Calculated properties

Compound & Symmetry & Theory & Bulk modulus [GPa] \\
\hline
LaIrPdAs$_{2}$ & No. 129 & DFT-r2SCAN & 138 \\
ordered Al$_{0.5}$Ga$_{0.5}$Te & No. 8 & rVV10 & 26 \\
La2Cu4AlSi3 & P-4m2 & DFT-r2SCAN & 108 \\
Ca$_{2}$Cu$_{3}$ & No. 71 & DFT-PBEsol & 58 \\
Ti$_{2}$NbAu & No. 123 & DFT-r2SCAN & 149 \\
Pt5Cu & P-62m & DFT-r2SCAN & 247 \\
Ba$_{2}$Hg(BO$_{3}$)$_{2}$ & No. 15 & DFT-r2SCAN & 27 \\
C$_{20}$H$_{16}$N$_{2}$O$_{2}$ & No. 2 & r2SCAN+rVV10 & 16 \\